First-principles data

Zr2Au4Zn3 (space group C2/m, no. 12); PBEsol; cell volume V (Z = 2): 308.0 Å³